DFT results

At the r²SCAN level, BaNi2Fe2N4 (Pm) shows a largest local moment of 3.01 μB, a magnetisation μ0M of 0.06 T, a Fermi-level spin polarization magnitude of 24 % and an energy gain of the FM state over the most stable alternative spin configuration of -208 meV per magnetic atom.